First-principles data

formula; space group; theory; result
ordered GeSe₀.₅Te₀.₅; #8; PBEsol; "volume of the unit cell 190.8 Å³; number of atoms in the cell 8"
TaSi₄C₅; #156; r2SCAN+SOC; "volume of the unit cell (10 atoms) 111.3 Å³; volume per atom 11.13 Å³"
MnFeB₂; #38; r²SCAN; volume of the unit cell (Z = 2) 66.40 Å³
Ta₂TiC₃; #164; SevenNet-0 (machine-learned potential); "volume of the unit cell (Z = 1) 65.43 Å³; volume per atom 10.90 Å³"
CaZnO2; P4/mmm; PBEsol; "volume of the unit cell 46.97 Å³; number of formula units Z 1"
GdBrCl; #160; r2SCAN+rVV10; "volume of the unit cell (hexagonal axes) 250.6 Å³; number of atoms in the cell 9"
Pd₃B₂; #167; PBEsol; volume of the unit cell (hexagonal axes, Z = 6) 349.9 Å³
tetragonal rutile SnO₂; -; PBE; "volume of the unit cell 75.52 Å³; number of formula units Z 2; volume per atom 12.59 Å³"
TiTaAgCu₂; #107; EAM (force field); "volume of the unit cell 153.1 Å³; number of formula units Z 2"
Rh3P3I5Br; P31m; r2SCAN+D3(BJ); "volume of the unit cell 301.8 Å³; number of atoms in the cell 12"
CeV₄Si₂N₂; #65; PBE; volume of the unit cell (18 atoms) 236.5 Å³
Tl2DyHoSe4; P2/m; r2SCAN+rVV10; "volume of the unit cell 226.0 Å³; number of formula units Z 1"
Ga₂TeS; #166; r²SCAN; "volume of the unit cell (hexagonal axes) 257.2 Å³; number of formula units Z 3"
Pt; Fm-3m; GFN1-xTB (tight binding); "volume of the unit cell (4 atoms) 69.22 Å³; volume per atom 17.31 Å³"
Pb₂CdSnSe₄; #10; SOGGA; "volume of the unit cell 207.1 Å³; number of atoms in the cell 8"
full-Heusler Co₂VGa; -; MACE-MPA-0 (a learned potential that was trained on PBE), at its own relaxed structure and not DFT's; volume of the unit cell (Z = 4) 189.6 Å³
Cu₈Cd₄Sn₃OsTe₈Se₈; #44; r2SCAN+rVV10; "volume of the unit cell 1681 Å³; number of formula units Z 2"
HfRuTiSi₂; #119; LDA; volume of the unit cell (10 atoms) 152.0 Å³
Sr₂SbH; #123; PBEsol; "volume of the unit cell 116.9 Å³; number of formula units Z 1"
InGa5P3Bi3; P3m1; PBEsol; "volume of the unit cell 317.3 Å³; number of formula units Z 1"
IrCo3Ni4Ge4; P3m1; MACE-MPA-0 (machine-learned potential); "volume of the unit cell 147.4 Å³; number of atoms in the cell 12"
K₂YBiSe₂S₂; #10; PBEsol; volume of the unit cell (8 atoms) 219.8 Å³
Au₂Cu₂SnBi; #107; PBEsol; volume of the unit cell (Z = 2) 224.9 Å³
Ta₃Nb₄; #160; PBEsol; "volume of the unit cell (hexagonal axes) 368.7 Å³; number of formula units Z 3"